Calculated properties

| Crystal | Symmetry | Method | Result |
|---|---|---|---|
| monoclinic Pb3Hg2Se3Te2 | Cm, #8 | DFT (PBEsol) | volume of the unit cell (20 atoms) 569.3 Å³; volume per atom 28.47 Å³ |
| tetragonal NiPd5Cu4 | P4/mmm, #123 | DFT (r2SCAN) | conventional cell volume (Z = 1) 131.8 Å³ |